Simulation summary

Formula, Symmetry, System, Method, Remark, Result
MgGeN2O8, C2/m, -, WC, -, calculated bandgap energy 1.93 eV
Sr5MgGa4, P4/mmm, -, DFT-r2SCAN, -, number of electrons in occupied 4s states per Ga atom 1.7; barycentre of the filled part of the Ga 4s band referenced to the Fermi energy -5.71 eV; number of electrons in occupied 4p states per Ga atom 2.7; barycentre of the filled part of the Ga 4p band referenced to the Fermi energy -1.13 eV
LiSn2Br5, No. 2, on the lattice of LiSn2Cl5, GW (G0W0@r²SCAN), -, calculated E_g^dir 3.062 eV
Au5Cu4, No. 139, "(001) face, 7.3 Å film", DFT-PBEsol, -, E_surf 1.42 J/m2
Ba3Ga2Sn4, No. 12, -, DFT-HSE06, -, calculated band gap with SOC 0.00 eV
BeZnGe2As4, I-4, +0.5% uniaxial strain along [110], DFT-r2SCAN, without LO-TO splitting, ω_max(Γ) 505 cm^-1
BaPt2Zn2, I4/mmm, +1.12% shear strain between [100] and [001], PET-OMAD-S (machine-learned potential), without LO-TO splitting, ω_max(Γ) 178 cm^-1
Hf3Zr2Ge4, No. 14, -, DFT-r2SCAN, -, density of states at the Fermi level 0.55 per eV per atom
LaRuSi3, No. 107, -, DFT-HSE06, without LO-TO splitting, ω_max(Γ) 392 cm^-1
Ta3NbCr8, P-4m2, -, AM05, -, average DOS within approximately ±0.4 eV of the Fermi level 1.078 states/eV per atom
TiZr2Se3S3, No. 1, -, HSE06+D3(BJ), -, E_form -1.60 eV/atom
Zr4GeCdC2, P-6m2, -, DFT-r2SCAN, -, volumetric mass density 6.811 g/cm³; average nearest-neighbor distance ⟨d_NN⟩ 2.489 angstrom; unit cell dimension a 3.342 angstrom; lattice parameter c 14.47 angstrom; mean Ge-site bond distance (CN = 12) 3.121 angstrom
Fd-3m MgRh2O4(110) on F-43m AlSb(110), -, -, r²SCAN+rVV10, -, work of separation 2.80 J/m2; minimum atom–atom distance between film and substrate 1.80 angstrom; interfacial dipole shift -0.727 eV
NiMnTeS, No. 160, -, r²SCAN+rVV10, -, absolute value of the nuclear quadrupole coupling constant of manganese 30.6 MHz; Mn NQR frequency ν_NQR (highest line) 9.19 MHz; electric field gradient V_zz at Te -4.69 ×10²¹ V/m²; EFG asymmetry parameter η at the Te site 0.00; electric field gradient V_zz at S 2.35 ×10²¹ V/m²; EFG asymmetry parameter η at the S site 0.00
thulium phosphide, No. 225, -, DFT-r2SCAN, -, plasma energy 2.05 eV; r.m.s. Fermi speed 6.66 ×10⁵ m/s; λ × ρ_0 79.8 ×10⁻¹⁶ Ω m²
Ni3ZnSi5, C2/c, -, DFT-r2SCAN, -, reflectance dip wavelength 640 nm; R_min at the reflectivity dip 32 %
Sr3PtAu, No. 14, -, DFT-r2SCAN, -, Sr-4d N(E_F) per eV per Sr atom 0.51; Pt-5d N(E_F) per eV per Pt atom 0.10; Au-5d N(E_F) per eV per Au atom 0.030
Ag2AsOF5, Imm2, "(110) surface, ending in F over Ag", DFT-r2SCAN, -, E_surf 0.05 J/m2
Zr4AgAu, P4/mmm, -, DFT-r2SCAN, -, density of states at the Fermi level with spin-orbit coupling 0.47 per eV per atom
AgCd2AlS4, No. 121, -, "AMSET without the carriers' screening of phonons (r²SCAN's bands fitted to HSE06's, with spin-orbit coupling)", -, "POP share of the total hole scattering rate at 600 K (pure crystal) 89 %; best-to-worst-axis S²σ ratio at 600 K from AMSET, at the hole concentration that maximises the best-axis S²σ 2.3; p-type PF_max (AMSET, best axis, 600 K) 10.7 μW/(cm K²); hole conductivity σ_p from AMSET (10¹⁹ holes/cm³, 600 K) 2 S/cm; μ_h (p = 10¹⁹ cm⁻³, 600 K, AMSET) 1 cm² V⁻¹ s⁻¹"
CsY2AsTe2, No. 164, -, QSGW, -, calculated bandgap energy 1.61 eV
SrCaNiGa, No. 160, -, DFT-PBEsol, without LO-TO splitting, ω_max(Γ) 221 cm^-1
Ag2HgGeSOTe2, No. 1, +1% biaxial strain in the (001) plane, DFT-PBEsol, -, atomic volume 23.2 Å3/atom
InB4NP4, No. 160, on the lattice of GaB4NP4, DFT-HSE06, -, average DOS within approximately ±0.2 eV of the Fermi level 0.187 states/eV per atom